AlInTa$_{2}$O$_{8}$ (No. 8)
functional: GGA-PBEsol
unit cell volume: 313.9 Å³
number of formula units Z: 2

TaZrN (No. 129)
functional: optPBE-vdW
cell volume (6 atoms): 90.10 Å³
volume per atom: 15.02 Å³

LaPd$_{7}$Zn$_{5}$ (No. 44)
functional: r²SCAN
cell volume V: 408.7 Å³
number of formula units Z: 2
volume per atom: 15.72 Å³

indium bismuthide (InBi) (No. 129)
functional: PBEsol+D3(BJ)
remark: doubtful: it relaxed to a cell whose proportions differ from the given one's by over 8%
unit cell volume (Z = 2): 110.3 Å³